Calculated properties

When ThTeF2 in Pmmn, No. 59 is calculated with r2SCAN, the unit cell volume (8 atoms) is 155.9 Å³.

When Ba2O(SeO4) in P2_1/c, No. 14 is calculated with PBEsol, the conventional cell volume (32 atoms) is 589.8 Å³.

When Bi2TeSe2 in R3m, No. 160 is calculated with r2SCAN+rVV10, the volume of the unit cell (hexagonal axes) is 464.4 Å³ and the number of formula units Z is 3.

When HfZr5Se6 in P-62m, No. 189 is calculated with HISS+SOC, the volume of the unit cell (Z = 1) is 266.1 Å³ and the volume per atom is 22.17 Å³.

We ran PET-OMat-S (machine-learned potential) on NbCo2Ga in P4/mmm, No. 123 and found that its cell volume V (Z = 1) is 52.38 Å³ and its volume per atom is 13.09 Å³.

When GaAl2N3 in Imm2, No. 44 is calculated with r2SCAN, the unit cell volume is 128.9 Å³ and the number of atoms in the cell is 12.

We ran HSE06 on Mg3Al2N4 in C2/c and found that its unit cell volume is 386.6 Å³, its number of formula units Z is 4 and its volume per atom is 10.74 Å³.

We ran r2SCAN on La5Ga2Sn in I4/mcm, No. 140 and found that its volume of the conventional unit cell is 1001 Å³, its number of atoms in the cell is 32 and its volume per atom is 31.29 Å³.